Cu2Al2HfSnO8 [Imm2] / PBEsol / conventional cell volume (28 atoms) 308.5 Å³
Cu2HgSiTe3S [Cm] / r²SCAN / conventional cell volume 410.7 Å³ / number of atoms in the cell 16
K4SnPbSe2Te2 [Pm] / r2SCAN+rVV10+SOC / conventional cell volume 391.8 Å³ / number of atoms in the cell 10 / volume per atom 39.18 Å³
indium(II) selenide (InSe) [R3m] / PBE+D4 / conventional cell volume (hexagonal axes) 353.5 Å³ / number of formula units Z 6
Pt7Sb [Fm-3m] / GFN1-xTB (tight binding) / conventional cell volume (32 atoms) 506.7 Å³ / volume per atom 15.84 Å³
TaIrSn [F-43m] / r²SCAN / conventional cell volume (12 atoms) 238.1 Å³ / volume per atom 19.84 Å³
SrMg2F6 [P-31m] / r²SCAN / conventional cell volume (9 atoms) 122.6 Å³ / volume per atom 13.62 Å³
Ga2AlN3 [R3] / PBEsol / conventional cell volume (hexagonal axes) 398.3 Å³ / number of atoms in the cell 36
ZrTi3O8 [I-42m] / r²SCAN / conventional cell volume (24 atoms) 246.4 Å³
tristrontium dinitride (Sr3N2) [C2/m] / r2SCAN+D4 / conventional cell volume 632.3 Å³ / number of formula units Z 6
Nb6ZnSn [Pm-3] / PBE / conventional cell volume (8 atoms) 145.0 Å³
Au4OS [P-43m] / r²SCAN / conventional cell volume (6 atoms) 123.5 Å³ / volume per atom 20.59 Å³